Simulation summary

compound, symmetry, method, remark, result
La2Ag4InSn3, "P-4m2, No. 115", r2SCAN, -, elastic tensor component C11 106 GPa; elastic tensor component C12 45.5 GPa; elastic tensor component C13 63.1 GPa; elastic tensor component C33 102 GPa; elastic tensor component C44 30.5 GPa; elastic tensor component C66 33.2 GPa
Ca2NiRuSn4, Amm2, r2SCAN, -, elastic tensor component C11 117 GPa; elastic tensor component C12 77.8 GPa; elastic tensor component C13 37.2 GPa; elastic tensor component C22 136 GPa; elastic tensor component C23 41.5 GPa; elastic tensor component C33 103 GPa
MoCrMn4, "F-43m, No. 216", r2SCAN, -, elastic tensor component C11 187 GPa; elastic tensor component C12 40.6 GPa; elastic tensor component C44 84.1 GPa
CaAu2GeS4, "I222, No. 23", r2SCAN+rVV10, elastically unstable, elastic tensor component C44 4.0 GPa; elastic tensor component C55 14.7 GPa; elastic tensor component C66 -5.0 GPa
Ba5GaI5, "C2/m, No. 12", r2SCAN+rVV10, -, elastic tensor component C11 18.8 GPa; elastic tensor component C12 5.0 GPa; elastic tensor component C13 6.2 GPa; elastic tensor component C22 55.1 GPa; elastic tensor component C23 3.8 GPa; elastic tensor component C33 31.3 GPa
YTa3O9, "P21/m, No. 11", r2SCAN, -, elastic tensor component C46 -4.6 GPa
Co(BrO4)2·6H2O, P-3m1, r2SCAN+rVV10, -, elastic tensor component C11 66.2 GPa; elastic tensor component C12 29.1 GPa; elastic tensor component C13 13.5 GPa; elastic tensor component C33 17.4 GPa; elastic tensor component C44 12.7 GPa; elastic tensor component C14 -3.4 GPa
K2Co(SeO4)2·2H2O, "P-1, No. 2", r2SCAN+U, -, elastic tensor component C44 14.2 GPa; elastic tensor component C55 15.1 GPa; elastic tensor component C66 21.4 GPa; elastic tensor component C14 8.2 GPa; elastic tensor component C15 -0.6 GPa; elastic tensor component C16 -7.9 GPa